* Ac2MnSnO6 (C2/m): r2SCAN+U Vzz at the Sn nucleus -1.45 ×10²¹ V/m², η of the EFG at Sn 0.43
* iridium zinc boride Ir2Zn2B (Cmcm, orthorhombic): r2SCAN (remark: metallic, and in good metals electrons carry most of the heat) B/G 2.59, speed of sound (longitudinal) 4.88 km s⁻¹, transverse sound velocity 2.46 km s⁻¹, vm 2.76 km s⁻¹, Debye temperature 353 K, minimum lattice thermal conductivity 1.0 W/(m K)
* La8O8Te3Se (P4/mmm): HSE06 calculated band gap including spin-orbit coupling 2.55 eV
* hafnium titanium zirconium nitride HfTi3Zr4N2 (Fmmm, orthorhombic): PBEsol lowest Γ-point phonon frequency excluding acoustic modes (imaginary reported as negative) 64.95 cm⁻¹
* scandium gallium boride Sc3GaB4 (Pmmm, orthorhombic): r2SCAN optical absorption per unit volume of a small spherical particle in water between 400 and 700 nm 15 μm²/μm³, optical absorption per unit volume of a small spherical particle in water between 700 and 1350 nm 8.9 μm²/μm³
* indium gallium zinc oxide InGaZnO4 (P2/m, monoclinic), Li_Zn–Sn_Ga center, an ordered alloy: HSE06 binding energy Eb (Li_Zn⁺¹ + Sn_Ga⁺¹ → (Li_Zn-Sn_Ga)⁺², energy released on pairing) -0.09 eV, binding energy Eb (Li_Zn⁰ + Sn_Ga⁺¹ → (Li_Zn-Sn_Ga)⁺¹, energy released on pairing) 0.08 eV, binding energy Eb (Li_Zn⁻¹ + Sn_Ga⁺¹ → (Li_Zn-Sn_Ga)⁰, energy released on pairing) 0.49 eV
* tetragonal spinel TiMn2O4: r2SCAN with the gap of HSE06, with independent particles film k at 248 nm 0.72, refractive index n of the film at 248 nm 2.25
* zirconium tin fluoride ZrSnF6 (P2/c, monoclinic), V_F⁰, site 4g at 0.31 0.17 0.81, F-rich: r2SCAN+rVV10 formation energy without structural relaxation 5.96 eV, total magnetic moment change ΔM 1 Bohr magnetons
* HfZr3N (Pm-3m): PBEsol + spin-orbit coupling electron-phonon resistivity at 300 K 27.0 uOhm cm
* K2TeBr2Cl4 (P21/c, monoclinic): r2SCAN+rVV10 ΔEf -1.40 eV per atom
* Ge2SiS4 (P21/c, monoclinic): r2SCAN+rVV10 B/G 1.57, speed of sound (longitudinal) 3.25 km s⁻¹, transverse sound velocity 1.91 km s⁻¹, vm 2.12 km s⁻¹, Debye temperature 221 K, minimum lattice thermal conductivity 0.48 W/(m K)
* strontium calcium manganese oxide SrCa3Mn8O16 (P21/m, monoclinic): r2SCAN+U shear elastic modulus 74 GPa, E 183 GPa
* Ti2Sr2As2OF2(101) (I4/mmm, tetragonal), TiO termination above Sr, from the bulk band edges: r2SCAN surface IP 2.30 eV
* monoclinic Ga2O3, Be_Ga–Zn_Ga center: PBE0 (remark: the host may rearrange around Be_Ga–Zn_Ga(+1)) binding energy Eb (Be_Ga⁰ + Zn_Ga⁺¹ → (Be_Ga-Zn_Ga)⁺¹, energy released on pairing) 0.62 eV
* calcium yttrium selenide CaY2Se4 (Pnma, orthorhombic): r2SCAN+rVV10 valence-band separation Ev1 − Ev2 0.16 eV
* lead bismuth telluride Pb3Bi2Te6 (P3112, trigonal): r2SCAN+rVV10 (remark: without LO-TO splitting) highest-frequency Γ mode without LO–TO splitting 129 cm⁻¹
* Gd4CoCd (F-43m): r2SCAN gadolinium 5d density of states at the Fermi energy per eV per gadolinium atom 0.66, gadolinium 4f density of states at the Fermi energy per eV per gadolinium atom 0.028, cobalt 3d density of states at the Fermi energy per eV per cobalt atom 0.36, cadmium 4d density of states at the Fermi energy per eV per cadmium atom 0.009
* ThTe2 (P-3m1): r2SCAN+U+rVV10 sliding energy barrier 1.67 meV/Å², sliding barrier ΔE_slide (larger value if there are two inequivalent gaps) 1.67 meV/Å²
* platinum sulfide PtS2 (Pbca, orthorhombic), ultrathin sheet, 3 layers: SCAN+rVV10 surface IP 5.56 eV
* C5H5AlBr3N (P21/c, monoclinic): r2SCAN+rVV10 electron mass 11° off the a-axis 7.3 m0, electron effective mass at 11° from the normal to the ab plane 17 m0, electron effective mass along b 22 m0
* intermetallic ThTiPt4Al2 (R-3m, rhombohedral): r2SCAN η of the EFG at Th 0.00, Vzz at the Ti nucleus 2.13 ×10²¹ V/m², η of the EFG at Ti 0.00
* C17H15N7O (P-1, triclinic): r2SCAN+rVV10 2p orbital population per N atom (occupied states) 3.4, mean energy of the filled nitrogen 2p states measured from the valence band edge -4.13 eV
* intermetallic WCrAl2 (F-43m, cubic): r2SCAN dNN(Cr–Al) 2.61 Å, dNN(W–Al) 2.61 Å
* intermetallic ScCu4Cd (F-43m, cubic), -2.4% biaxial strain in the (110) plane: PET-MAD-S 1.6 (machine-learned potential) lowest Γ-point phonon frequency excluding acoustic modes (imaginary reported as negative) 115.3 cm⁻¹